Computed values

When Li2IrSb in F-43m is calculated with r2SCAN, the magnetic moment is 0.0 μB/atom.